Calculated properties

According to r²SCAN, As3P (Pmm2) has a L* of 80, an a* of -1, a b* of -2 and a chroma C* of 2.
According to HLE16, Ba3As2S8 (P-3m1) has a one-third of the trace of the high-frequency dielectric tensor of 4.287, an energy at which optical absorption first reaches 10 per micrometre of 3.085 eV, a spectral reflectance at 589 nm of 16.81 %, an index of refraction n for 589 nm light of 2.389, an optical constant k at λ = 589 nm of 0.024 and an index of refraction n for 193 nm light of 2.379.
According to LDA+SOC, MnCo (Cmmm) (remark: not the ground state) has a calculated E_gap of 0.00 eV.
According to r²SCAN, ScCuSi (scandium copper silicide) (P2_1/m) has an atomic volume of 15.5 Å^3/atom.
At the HISS level, C10H6N4O4 (Fmmm) (remark: doubtful) shows an effective mass of electrons of 1.51 mₑ.
At the r²SCAN level, VFeBeAl (F-43m) shows a mean V Bader volume of 10.6 Å³, a mean Fe Bader volume of 21.2 Å³, a mean Be Bader volume of 5.9 Å³ and a mean Al Bader volume of 6.6 Å³.
At the r²SCAN+rVV10 level, glassy Si0.56Ca0.44OxNy (N/(N+O) = 0.31) (remark: a learned potential made the glass) shows a density of 2.93 g/cm^3.
At the r²SCAN level, ScCuTe2 (R-3m) shows an atomic volume of 24.3 Å^3/atom.